DFT results

Within DFT-r2SCAN, orthorhombic Ca2ScAlS5 in Cmc21, orthorhombic (T = 300 K) is found to have a phonon frequency below which 50% of the heat is carried for a grain size of 100 nm of 97 cm^-1 and a phonon frequency below which 90% of the heat is carried for a grain size of 100 nm of 248 cm^-1.